Simulation summary

r2SCAN run on CaYAgSe2S [Cmcm] finished: unit-cell volume (Z = 4) = 562.6 Å³
r2SCAN+rVV10 run on C10H9Cl2NO3 [P-1, no. 2] finished: unit-cell volume (50 atoms) = 517.5 Å³, volume per atom = 10.35 Å³
PET-MAD-S 1.6 (machine-learned potential) run on WAlS4 [C2/m, no. 12] finished: unit-cell volume = 452.7 Å³, number of formula units Z = 4, volume per atom = 18.86 Å³
r2SCAN+U+rVV10 run on USb2O6 [C2/m, no. 12] finished: unit-cell volume (18 atoms) = 264.1 Å³, volume per atom = 14.67 Å³
r2SCAN run on BaCu9Au4 [I4/mcm, no. 140] finished: unit-cell volume = 882.0 Å³, number of atoms in the cell = 56
r2SCAN run on LiGaSi2 [Imm2, no. 44] finished: unit-cell volume = 280.3 Å³, number of formula units Z = 4, volume per atom = 17.52 Å³
CHGNet 0.3.0 (machine-learned potential) run on PbO2 [I4/m, no. 87] finished: unit-cell volume = 441.5 Å³, number of atoms in the cell = 24
r2SCAN run on TlPbSe2 [I-42m, no. 121] finished: unit-cell volume (16 atoms) = 455.7 Å³